First-principles data

At the r2SCAN level, tetragonal MgCuAgGeO4 (I-4) shows an enthalpy of formation of -1.51 eV atom⁻¹.
According to r2SCAN, trigonal TiMo3Ga2C2 (P3m1) has a 4p orbital population per Ga atom (occupied states) of 2.1, a centre of gravity of the occupied Ga 4p states with respect to the Fermi energy of -3.45 eV, a 2p orbital population per C atom (occupied states) of 3.1 and a centre of gravity of the occupied C 2p states with respect to the Fermi energy of -5.23 eV.
According to HSE06 + SOC, electrons in SrAl2(P2O7)2 (P-1) has a S (300 K, doping 1e+18 cm⁻³) of -432 μV K⁻¹, a S (300 K, doping 1e+19 cm⁻³) of -240 μV K⁻¹, a S (300 K, doping 1e+20 cm⁻³) of -84 μV K⁻¹ and a S (300 K, doping 1e+21 cm⁻³) of -20 μV K⁻¹.
According to r2SCAN+rVV10 shifted to the HSE06 gap, rhombohedral TlScIn2Cl6 (R-3) has a static index of refraction (electronic only) of 2.05, an optical permittivity ε_opt of 4.21, a 589 nm refractive index of 2.15, a birefringence in the long-wavelength limit of 0.051, a birefringence value (Δn) at λ = 589 nm of 0.077 and an Abbe number Vd of 15.
According to r2SCAN + SOC, K2ZnSnF6 (R-3) has an Eg (r2SCAN+SOC) of 3.45 eV.
According to r2SCAN+rVV10, tetragonal Sn2SbSe (P4mm) has a reflectivity (450 nm) of 65 %, a reflectivity (550 nm) of 67 %, a reflectivity (633 nm) of 70 % and a reflectivity (650 nm) of 70 %.
At the r2SCAN level, monoclinic MgPd6In3 (P2_1/m) shows an electronic density of states at the Fermi level N(EF) of 0.33 per eV per atom.
According to r2SCAN+rVV10 with HSE06 band edges, a Cs vacancy defect (VCs) in monoclinic Cs2Ac2ZrSe6 (C2/m) (remark: further charges may be stable) has a FWHM at 300 K of the luminescence from electron capture by a centre of charge 0 of 0.51 eV.
At the HSE06 level, cubic Ca3GeO5 (P-43m) (-1.5% biaxial strain in the (001) plane, other dimensions held) shows an average nearest-neighbour interatomic distance of 2.024 angstrom, a shortest O–X distance (X in the first shell) of 1.731 angstrom and a largest O–ligand distance in the first coordination shell of 2.612 angstrom.
At the r2SCAN level, trigonal PdAuIn2 (P-3m1) (-3% biaxial strain in the (0001) plane) shows a frequency of the lowest Γ-point optical mode (negative values denote imaginary frequencies) of 93.25 cm-1.
At the DD-RSH-CAM level, interstitial H in Ga8As7P (F-43m) shows a trap level Et − Ev (+/−) of 1.04 eV and a trap depth Ec − Et (+/−) of 0.58 eV.
According to r2SCAN with HSE06 band edges, interstitial H (H_{i}) in orthorhombic Sc2SeS2 (Immm) (in the growth that favours it most) has a formation energy in the +1 charge state with the Fermi level at the valence band maximum of -0.03 eV and a formation energy in the -1 charge state with the Fermi level at the valence band maximum of 3.58 eV.